First-principles data

Li$_2$BaMg(PO$_4$)$_2$ (space group No. 147) by r²SCAN => electric field gradient (EFG) V$_{zz}$ at phosphorus nuclei -0.41 ×10²¹ V/m², phosphorus electric field gradient (EFG) asymmetry parameter 0.00